First-principles data

Task: estimate the PBE+D3(BJ) result for SbNbN$_2$Cl$_2$ (space group R3m).
Answer: cell volume (hexagonal axes, 18 atoms) 312.1 Å³ and volume per atom 17.34 Å³

Task: estimate the r2SCAN+rVV10 result for In$_4$GeSe$_4$ (space group Pa$\bar{3}$).
Answer: cell volume 1984 Å³, number of atoms in the cell 72 and volume per atom 27.55 Å³

Q: What does r2SCAN+rVV10 give for Hg4SeS3 (space group Pmn21)?
A: The cell volume is 422.9 Å³ and the number of formula units Z is 2.

Q: What does r2SCAN+rVV10 give for KCd$_4$BiAs$_4$ (space group P2/m)?
A: The cell volume is 253.2 Å³ and the number of formula units Z is 1.

Task: estimate the PBEsol result for CaLi$_2$ZrS$_4$ (space group Pc).
Answer: cell volume (Z = 2) 303.6 Å³

Task: estimate the LDA result for Ti$_4$NiCu (space group P4/mmm).
Answer: cell volume 83.94 Å³, number of atoms in the cell 6 and volume per atom 13.99 Å³

Q: What does r2SCAN+SOC give for Mg$_3$GeN$_3$ (space group R$\bar{3}$)?
A: The cell volume (hexagonal axes) is 557.2 Å³ and the number of formula units Z is 6.

Task: estimate the r2SCAN result for CsRb$_7$Te$_4$ (space group Pm).
Answer: cell volume 571.3 Å³ and number of formula units Z 1

Task: estimate the r2SCAN+rVV10 result for Cs$_2$PaU$_2$S$_6$ (space group C2/m).
Answer: cell volume (22 atoms) 710.2 Å³ and volume per atom 32.28 Å³

Q: What does r2SCAN+rVV10 give for ruthenium triiodide (space group R$\bar{3}$)?
A: The cell volume (hexagonal axes, Z = 6) is 765.9 Å³ and the volume per atom is 31.91 Å³.

Task: estimate the MACE-MPA-0 (machine-learned potential) result for Cd$_2$TiSnO$_6$ (space group R3).
Answer: cell volume (hexagonal axes, 30 atoms) 387.3 Å³

Q: What does r2SCAN+rVV10 give for GaAl$_2$Se$_3$ (space group P$\bar{3}$1m)?
A: The cell volume (Z = 2) is 299.4 Å³.